| Formula | Space group | Case | Method | Remark | Result |
|---|---|---|---|---|---|
| Ta3Sn/zinc sulfide (110) interface | - | - | r2SCAN with HSE06 band edges | this method failed its lab check | φBn 1.39 eV; φBp 1.97 eV |
| As2La2MnO2Zn | P-4m2 | - | r²SCAN | - | maximum phonon wavenumber 528 cm^-1; maximum ωLO(Γ) 520 cm^-1; average phonon frequency 200 cm^-1; Debye characteristic temperature from the first moment of the phonon spectrum 384 K; largest gap in the vibrational density of states (VDOS) 16 cm^-1; phonon zero-point energy EZP 37.2 meV atom⁻¹ |
| Ga2Hf6Pd | P-62m | - | r²SCAN | - | volume-specific absorption cross-section σ_abs/V of a small sphere in H₂O (400–700 nm) 13 μm²/μm³; volume-specific absorption cross-section σ_abs/V of a small sphere in H₂O (700–1350 nm) 5.8 μm²/μm³ |
| At2Cl2Cs2Ge | I4/mmm | - | SCAN | - | average electron effective mass 0.29 m_0 |
| KPt2S3 | R-3m | (0001) facet, top layer K, then 3 S | r²SCAN | - | direction-averaged surface stress (tensile positive) 0.2 N/m |
| AlGaN2(100) [wurtzite (11-20)]/magnesium scandium sulfide (100) heterojunction | - | - | r2SCAN+rVV10 with HSE06 band edges | - | ΔEv (AlGaN2 relative to MgSc2S4) 0.412 eV; ΔEc (AlGaN2 relative to MgSc2S4) 2.19 eV |
| IrN32Si16Ta8 | Amm2 | - | r²SCAN | - | largest site-resolved magnetic moment 1.36 μB; μ0M 0.00 T; min(E_non-FM) − EFM -57 meV per magnetic atom |
| Ca2Na3O6Pu | C2/m | - | r2SCAN+U | - | average QTAIM atomic volume of Na 8.5 Å3; average QTAIM atomic volume of Ca 11.6 Å3; average QTAIM atomic volume of Pu 14.8 Å3; average QTAIM atomic volume of O 16.7 Å3 |
| FeGe2MgO6 | C2/c | - | r2SCAN+U | - | electron effective mass along a direction 9° from [001] 0.35 m_0; effective electron mass m*e (⊥ to that direction) 0.40 m_0 |
| ordered Ba0.75Ca0.25S | P4/mmm | - | r2SCAN+rVV10 | - | bulk modulus 49 GPa |
| Sr2Au3ZnGe4 | P-4m2 | - | r²SCAN | - | plasma frequency along the a axis 5.2 eV; ħω_p,c 3.4 eV |
| GaInO4Zn | P2/m | (V_Ga–H_i) defect complex, chemically ordered alloy | r²SCAN | the host may rearrange around v_Ga–H_i(+1); the host may rearrange around v_Ga–H_i(0) | metastable charge-state transition level (1+/0) referenced to the VBM -0.15 eV |
| CrSe4Te2W2 | P3m1 | biaxially strained by +1.5% in the (0001) plane, cell otherwise fixed | mTASK | - | theoretical minimum vertical band gap 0.556 eV |
| Cr4MoSc | F-43m | - | r²SCAN | - | 3d orbital population per Sc atom (occupied states) 1.8; occupied Sc 3d band center relative to the Fermi level -1.97 eV; 4d orbital population per Mo atom (occupied states) 5.2; occupied Mo 4d band center relative to the Fermi level -2.25 eV; 3d orbital population per Cr atom (occupied states) 5.2; occupied Cr 3d band center relative to the Fermi level -1.99 eV |
| AlNiSc2 | Pmm2 | - | r²SCAN | - | mean imaginary part of the interband dielectric function from 800 to 2500 nm 28 |
| AuBaPuS3 | Cmcm | - | r²SCAN | - | average electron effective mass 7.90 m_0 |
| ordered K1.5Na0.5ThO3 | C2/c | V_Na center | HSE | further charges may be stable | charge-state transition level (0/1−) referenced to the VBM 0.61 eV; charge-state transition level (0/1−) under the CBM 4.66 eV |
| monolayer molybdenum disulfide stacked on monolayer tin monosulfide | - | - | r2SCAN+rVV10 | - | interlayer binding energy 19.6 meV/Å²; interfacial distance 3.32 Å; potential step due to the interface dipole 0.174 eV |
| C6H8As2O4 | P2_1/c | - | rVV10 | - | E_form -0.34 eV atom⁻¹ |
| HfNI on WTeS | - | - | r2SCAN+rVV10 | - | interlayer binding energy 16.81 meV/Å²; interfacial distance 3.545 Å; potential step due to the interface dipole -0.115 eV |
| TlSbTeSe | R3m | - | r2SCAN+rVV10 | - | Vzz(Se) -2.62 ×10²¹ V/m²; asymmetry parameter of the electric field gradient at Se 0.00 |
| BiCaMg | I4/mmm | - | r2SCAN+rVV10 | - | worst-axis resistivity scaling figure of merit ρ0 × λ 68.6 ×10⁻¹⁶ Ω m² |
| CK3O8V | Cm | electrons | HSE06 with spin–orbit coupling | The electrons are so heavy that they may hop rather than move in bands, which the calculation assumes | thermoelectric power at 900 K and a carrier density of 1e+18 cm⁻³ -791 uV/K; thermoelectric power at 900 K and a carrier density of 1e+19 cm⁻³ -592 uV/K; thermoelectric power at 900 K and a carrier density of 1e+20 cm⁻³ -393 uV/K; thermoelectric power at 900 K and a carrier density of 1e+21 cm⁻³ -189 uV/K |
| Rb3NpF6 | C2 | - | r²SCAN | - | formation energy relative to the convex hull 53 meV atom⁻¹; cohesive energy 4.57 eV atom⁻¹; ρ 4.55 g/cm^3; formation enthalpy with spin-orbit coupling -3.356 eV atom⁻¹ |